Simulation summary

GdIn10GaGe6Te36 (space group P1) by r²SCAN+rVV10 → ΔHf -0.19 eV per atom
RhIrScMg (space group F4̄3m, no. 216) by DFT (PBEsol) → ΔHf -0.70 eV per atom
AlGa₂NP₂ (space group I4̄m2, no. 119) by DFT (PBEsol) → ΔHf -0.34 eV per atom
Fr2SnTe2Se (space group C2/m) by r²SCAN+rVV10 → ΔHf -0.92 eV per atom
Cu₂Pd₃Fe (space group P4/mmm, no. 123) by r2SCAN meta-GGA → ΔHf -0.15 eV per atom
C₈H₈OS₂ (space group P1̄, no. 2) by rVV10 → ΔHf -0.19 eV per atom
HgPbSSe (space group P3m1, no. 156) by HSE06 hybrid DFT → ΔHf -0.29 eV per atom
CuLuO₂ (space group R3̄m, no. 166) by r²SCAN+U → ΔHf -2.66 eV per atom
CdMgBa₄ (space group P4/mmm, no. 123) by r2SCAN meta-GGA → ΔHf -0.15 eV per atom
BaHoAgS3 (space group C2/m) by HSE06+D3 → ΔHf -1.91 eV per atom
Li₂RbCsSe₂ (space group P4mm, no. 99) by DFT (PBEsol) → ΔHf -1.20 eV per atom
Ir₅Mn (space group Cm, no. 8) by r2SCAN meta-GGA → ΔHf -0.12 eV per atom
VAlLa₂O₆ (space group C2/m, no. 12) by r²SCAN+U → ΔHf -3.48 eV per atom
Fe5Rh2Pd3 (space group C2/m) by r2SCAN meta-GGA → ΔHf -0.14 eV per atom
HfWSiGe₃ (space group C2, no. 5) by r²SCAN+rVV10 (remark: doubtful: it includes the strain energy of another functional's geometry) → ΔHf -0.15 eV per atom
TlBi2FeO6 (space group P21/c) by r²SCAN+U → ΔHf -1.27 eV per atom